Calculated properties

## tetragonal NaAgTe2Se4 (space group No. 121)
r²SCAN+rVV10 results
energy above the hull (EAH): 88 meV atom⁻¹
atomization energy per atom: 2.75 eV per atom
DOS at the Fermi level: 0.25 per eV per atom
Sommerfeld parameter γ from the bare DOS at E_F: 4.64 mJ/(mol K²)
mass per unit volume: 5.28 g/cm³
DFT+SOC formation energy: -0.230 eV per atom

## tetragonal CoAu3Zn4 (space group No. 123)
DFT-r2SCAN results
energy above the hull (EAH): 39 meV atom⁻¹
atomization energy per atom: 2.76 eV per atom
DOS at the Fermi level: 0.26 per eV per atom
Sommerfeld parameter γ from the bare DOS at E_F: 4.80 mJ/(mol K²)
mass per unit volume: 12.83 g/cm³
DFT+SOC formation energy: -0.157 eV per atom

## orthorhombic La3Mg2In (space group No. 65)
DFT-r2SCAN results
energy above the hull (EAH): 19 meV atom⁻¹
atomization energy per atom: 3.24 eV per atom
DOS at the Fermi level: 1.04 per eV per atom
Sommerfeld parameter γ from the bare DOS at E_F: 14.76 mJ/(mol K²)
mass per unit volume: 5.12 g/cm³

## Ta5Mo4Au (space group P4/mmm)
DFT-r2SCAN results
energy above the hull (EAH): 42 meV atom⁻¹
atomization energy per atom: 6.72 eV per atom
DOS at the Fermi level: 0.83 per eV per atom
Sommerfeld parameter γ from the bare DOS at E_F: 19.5 mJ/(mol K²)
mass per unit volume: 14.58 g/cm³
DFT+SOC formation energy: -0.164 eV per atom

## tetragonal Sc5Pd2As (space group No. 140)
DFT-r2SCAN results
energy above the hull (EAH): 62 meV atom⁻¹
atomization energy per atom: 4.74 eV per atom
DOS at the Fermi level: 0.71 per eV per atom
Sommerfeld parameter γ from the bare DOS at E_F: 13.28 mJ/(mol K²)
mass per unit volume: 5.33 g/cm³

## BaAu2GaGe (space group P4/nmm)
DFT-r2SCAN results
energy above the hull (EAH): 8 meV atom⁻¹
atomization energy per atom: 3.70 eV per atom
DOS at the Fermi level: 0.45 per eV per atom
Sommerfeld parameter γ from the bare DOS at E_F: 5.30 mJ/(mol K²)
mass per unit volume: 9.86 g/cm³
DFT+SOC formation energy: -0.598 eV per atom

## MnFe2Ru (space group I4/mmm)
DFT-r2SCAN results
energy above the hull (EAH): 107 meV atom⁻¹
atomization energy per atom: 4.67 eV per atom
DOS at the Fermi level: 0.84 per eV per atom
Sommerfeld parameter γ from the bare DOS at E_F: 7.96 mJ/(mol K²)
mass per unit volume: 8.69 g/cm³

## LaYCu10 (space group Pmmm)
DFT-r2SCAN results
energy above the hull (EAH): 0.0 meV atom⁻¹
atomization energy per atom: 4.08 eV per atom
DOS at the Fermi level: 0.52 per eV per atom
Sommerfeld parameter γ from the bare DOS at E_F: 14.9 mJ/(mol K²)
mass per unit volume: 7.95 g/cm³